First-principles data

* BiSb3S6 in P21/m: HSE06+D3 ΔH<sub>f</sub> -0.3 eV/atom
* BaNi<sub>2</sub>Sn<sub>2</sub>O<sub>7</sub> in I4/mmm, no. 139, nitrogen at the oxygen position (N<sub>O</sub>) (6-fold site), on 1 of 14 sublattice sites: r2SCAN (remark: not the ground state) total magnetization of the cell 7 μ_B, largest single-site spin moment (m<sub>max</sub>) 1.579 μ_B